We ran DFT-r2SCAN on HfVSi (P4/nmm, No. 129) and found that its redness minus yellowness (a* − b*) is -2.7.